Simulation summary

1. Cu2Mo4O13 (P2/c): DFT (r2SCAN) cell volume 551.4 Å³, number of formula units Z 2, volume per atom 14.51 Å³
2. Au4MnGa (Cmmm): MACE-MPA-0 (machine-learned potential) conventional cell volume 208.2 Å³, number of atoms in the cell 12
3. DyPS₃Se (P1̄): r²SCAN+rVV10 unit cell volume (Z = 2) 293.5 Å³
4. AsIn₂Sb (Pmn2₁): DFT (PBE) cell volume V (8 atoms) 263.7 Å³
5. NbO₄Sb₄Ta₃ (P1): DFT (r2SCAN) volume of the conventional unit cell 214.7 Å³, number of formula units Z 1
6. tantalum niobium nitride Ta₅Nb₃N₆ (C2/m): hybrid DFT (HSE06) unit cell volume 326.2 Å³, number of formula units Z 2
7. rubidium antimonide Rb₅Sb₄ (C2/m): r²SCAN+rVV10 volume of the conventional unit cell 776.0 Å³, number of formula units Z 2, volume per atom 43.11 Å³
8. Al₂Cs₂P₂S (C2/m): PBEsol+D3(BJ) volume of the conventional unit cell (14 atoms) 362.6 Å³, volume per atom 25.90 Å³
9. β-Cu₃Ti: PET-MAD-S 1.6 (machine-learned potential) unit cell volume (8 atoms) 100.7 Å³, volume per atom 12.58 Å³
10. platinum tin oxide PtSnO₄ (P2/m): DFT (r2SCAN) cell volume V (6 atoms) 68.94 Å³
11. radium lanthanum iron oxide RaLaFe₂O₅ (P4/mmm): hybrid DFT (HSE06) unit cell volume 123.2 Å³, number of formula units Z 1
12. AsIn₂P (P3m1): DFT (PBE) volume of the unit cell 112.0 Å³, number of atoms in the cell 4
13. BeHg₃S₂Te₂ (R3m): HISS unit cell volume (hexagonal axes, Z = 3) 641.4 Å³
14. F₆N₂O₂Ti (P3̄m1): r²SCAN+rVV10 unit-cell volume (Z = 1) 140.2 Å³, volume per atom 12.75 Å³
15. V-Cu-Al compound VCuAl (I4mm): MS1 volume of the unit cell (Z = 2) 78.44 Å³
16. KY2F7 (Cmmm): mBEEF unit cell volume (20 atoms) 342.1 Å³